First-principles data

* YbGa4 in I4/mmm: r2SCAN DOS at the Fermi level (SOC included) 0.41 per eV per atom